First-principles data

Al₄Si₂SeS (I4̄2m) / LDA (remark: doubtful: it includes the strain energy of another functional's geometry) / relative energy vs. I4̄ ordering: 19.71 meV atom⁻¹
Y4N3 (I4/mmm) / r²SCAN / E_form: -1.61 eV/atom
C30H24CoN8O10 (P-1) / r2SCAN+rVV10 / calculated logarithmic volume derivative of the minimum direct bandgap: 0.10 eV / bulk modulus under hydrostatic loading: 19.9 GPa
CoOs(NH₃)₆(SCN)₆ (P1̄), Os-189 Mossbauer data / r2SCAN+rVV10 / isomer shift δ at the Os site referred to the iridium-189 source: 1.03 mm/s
In₂CoTe₄ (P3̄m1) / r2SCAN+rVV10 / E_form: -0.27 eV/atom
PbMgKCs (Amm2) / PET-OMAD-S (machine-learned potential) (remark: without LO-TO splitting) / maximum zone-center phonon frequency (no LO-TO splitting): 279 cm⁻¹
Ca2RhAl3 (R-3m) / r²SCAN / EFG V_zz (Al): -1.55 ×10²¹ V/m² / asymmetry parameter of the electric field gradient at Al: 0.18 / modulus of the aluminum nuclear quadrupole coupling e²Qq/h: 5.49 MHz / highest pure quadrupole resonance frequency of aluminum: 1.64 MHz
antifluorite Ir₂P(110)/rhombohedral NaInSe₂(101̄4) stack / r2SCAN+rVV10 with HSE06 band edges (remark: this method failed a lab check: a barrier's change between two metals on one substrate) / n-type SBH: 0.05 eV / p-type SBH: 1.73 eV
YbFeO₂H₂Cl₂ (Cm) / r²SCAN / average spin moment m_s per Fe site including the moments it induces: 3.99 μB
Mo₂CuBa₂F₁₄ (C2/c) / r2SCAN+U / F 2p PDOS per atom integrated over occupied states: 5.6 / fluorine 2p band centre (filled states only, valence band top at zero): -4.05 eV
Rh₃FeMn₂ (P4/mmm) / r²SCAN / ρλ along the worst axis: 14.7 ×10⁻¹⁶ Ω m² / spin polarization of the current: 48 %
CdTe, H migration by the interstitial mechanism, zinc-blende, charge +1 / RPA+ on r2SCAN's orbitals (remark: this method missed its lab check) / E_mig for diffusion in three dimensions: 0.69 eV
CsAg2OsBr8 (P-1) / HSE06 / calculated VBM–CBM gap: 0.00 eV
Cu2GaSnTe4 (I-42m) / r2SCAN+rVV10 / ρλ along the worst axis: 184 ×10⁻¹⁶ Ω m²
InBi₂S₄Cl(0 0 1) surface (C2/m), terminated by a half-occupied layer of Cl over S / r2SCAN+rVV10 / outward relaxation of surface Cl atoms relative to the slab center: 0.11 Å
La₃As₂Se (Immm) / r2SCAN+rVV10 / elastic stiffness constant C44: 29.1 GPa / elastic stiffness constant C55: 76.1 GPa / elastic stiffness constant C66: 29.5 GPa
EuF₃ (europic fluoride) (Pnma) / r²SCAN / root-mean-square displacement of Eu along one axis at 0 K: 0.031 Å / root-mean-square displacement of F along one axis at 0 K: 0.061 Å
Nb₃BiAgNa₁₁O₁₆ (Cm) / r2SCANh / calculated E_g (direct): 2.61 eV / mass per unit volume: 4.64 g cm⁻³ / decomposition energy ΔE_d (compound minus competing phases): 23 meV atom⁻¹
SnCs₂Cl₅Br (I4mm), at the lattice parameters of Cs₂GeCl₅Br / PBEsol / modulus of rigidity (Hill average): 7.76 GPa / Young's modulus (Voigt–Reuss–Hill average): 19.86 GPa / elastic tensor component C11: 25.88 GPa / elastic tensor component C12: 7.45 GPa / elastic tensor component C13: 11.74 GPa
Zn₂P₂S₇ (C2) / r²SCAN (remark: signs depend on the cell's orientation) / piezoelectric modulus d34: -6.1 pC/N / piezoelectric modulus d36: -1.2 pC/N
cubic InAs(110) on top of tetragonal Dy₂O₂Te(103) / r2SCAN+rVV10 / work of separation: 0.78 J m-2 / minimum interfacial distance: 2.31 Å / interface dipole: 0.83 eV
Ge2Se3 (P-3m1) / r²SCAN / ratio of the second-largest to the largest principal plasma energy: 1 / total solar absorptance of a smooth, flat surface: 53 % / localised surface plasmon Q factor (−ε_1/ε_2) for 1550 nm light: 1.27 / optical reflectivity at a wavelength of 1550 nm: 80 % / reflectivity difference ΔR between polarisations at λ = 1550 nm: 15 points
Cs2RbGaOS2 (P21/c) / r²SCAN / E_form: -1.51 eV/atom
NbZrN (P4/nmm) / r²SCAN / net spin moment: 0.00 μB per atom
TlFe2SnO6 (P1), 119Sn Mössbauer spectrum / r²SCAN / δ_IS (Sn, rel. to CaSnO₃ or SnO₂): 0.33 mm/s / Sn Mössbauer ΔE_Q: -0.32 mm/s / EFG V_zz (Sn): 3.74 ×10²¹ V/m² / asymmetry parameter of the electric field gradient at Sn: 0.49
Pb2Fe2OS2F2 (I4/mmm) / PET-OMat-S (machine-learned potential) / lowest ω_opt(Γ) (< 0 if imaginary): 33.05 cm⁻¹
Ru₃MgSb₃ (P2/m) / r2SCAN+rVV10 / average volume per atom: 18.1 Å³/atom
BiIrSr₂N (P4/mmm) / r2SCAN+rVV10 / EFG V_zz (Sr): -2.99 ×10²¹ V/m² / asymmetry parameter of the electric field gradient at Sr: 0.92 / modulus of the strontium nuclear quadrupole coupling e²Qq/h: 22.0 MHz / highest pure quadrupole resonance frequency of strontium: 3.41 MHz / EFG V_zz (Bi): 72.5 ×10²¹ V/m² / asymmetry parameter of the electric field gradient at Bi: 0.00
NbHfGeC (P3̄m1) / r²SCAN / K_0: 183 GPa
Al₄Co₂Mn(0001) surface (R3̄m), terminated by Al over Co / r²SCAN / μ_loc (topmost Mn atoms): 3.18 μB
MnCs₃Br₇ (P4/mbm) / r2SCAN+U+rVV10 / average volume per atom: 35.9 Å³/atom
HfNI/SnS van der Waals heterostructure / r2SCAN+rVV10 / E_b: 16.5 meV/Å² / d_int: 3.60 Å / interface dipole: -0.147 eV